DFT results

formula & space group & method & result \\
\hline
monoclinic Ti5Ta2Mo5 & C2/m, monoclinic & r2SCAN & energy above hull 78 meV/atom; cohesive energy 5.68 eV/atom; states at Fermi level 1.24 per eV per atom; unenhanced Sommerfeld coefficient 35.2 mJ/(mol K²); density 9.14 g/cm³; formation energy with spin-orbit coupling -0.058 eV/atom \\
orthorhombic Zr2NiAs & Amm2, orthorhombic & r2SCAN & energy above hull 28 meV/atom; cohesive energy 5.63 eV/atom; states at Fermi level 0.72 per eV per atom; unenhanced Sommerfeld coefficient 6.80 mJ/(mol K²); density 7.45 g/cm³ \\